Simulation summary

crystal & space group & case & functional & result \\
\hline
cubic ScPtSb (100)/tetragonal Sr$_2$ZnN$_2$ (001) interface, coincidence cell 2 & - & - & r2SCAN+rVV10 & ideal work of separation (W$_{sep}$) 1.07 J m⁻²; shortest film–substrate distance 2.09 Å; interface dipole barrier 2.27 eV \\
Sc$_2$WRh$_5$B$_2$ & P4/mbm & - & r2SCAN & average QTAIM atomic volume of Sc 9.9 Å^3; average QTAIM atomic volume of W 15.5 Å^3; average QTAIM atomic volume of Rh 17.0 Å^3; average QTAIM atomic volume of B 7.6 Å^3 \\
SiC (silicon carbide) & P6$_3$mc & vacancy-assisted diffusion of substitutional O on C sites, 4H, neutral charge state & r2SCAN & E$_m$ in the (0 0 1) plane 3.25 eV; energy of the highest saddle point for an impurity jump 2.74 eV; migration barrier ΔE$_m$ in all three dimensions (upper limit) 5.42 eV \\
Cs$_2$TcO$_4$ & Pnma & - & r2SCAN & site-averaged Tc spin moment (incl. induced contributions) 1 Bohr magnetons \\